Calculated properties

HSE06 run on MgCuLaSe3 [P21/m], (001) surface plane, terminated by Se over MgSe, from the bulk band edges finished: surface EA = 4.0 eV
PBEsol run on Zn2SrCs2S4 [C2/m], (010) surface plane, thickness t = 6.1 Å finished: surface EA = 2.6 eV
r²SCAN run on RbScHgBr6 [P312], (11-20) surface, 10.6 Å film finished: surface EA = 4.7 eV
HSE06 run on CrLaS3 [Pnma], (100) surface plane, terminated by S over La, from the bulk band edges finished: surface EA = 4.7 eV
vdW-DF-cx run on SiTe [C2], freestanding sheet, 3-layer finished: surface EA = 3.8 eV
r²SCAN run on Ba5SrO6 [C2/m], (131) surface, ending in Ba5SrO6 over Ba5SrO6, from the bulk band edges finished: surface EA = 0.9 eV
r2SCAN+rVV10 run on Bi3O2Se3 [I4/mmm], (101) surface plane, terminated by Bi over O, Se and Bi, from the bulk band edges finished: surface EA = 4.0 eV
r²SCAN run on SnNiTh [F-43m], (111) surface plane, terminated by Sn over Ni, from the bulk band edges finished: surface EA = 4.2 eV